DFT results

| Compound | Space group | Theory | CBM effective mass [mₑ] |
|---|---|---|---|
| SnSi3Te8 | C2 | N12 | 0.49 |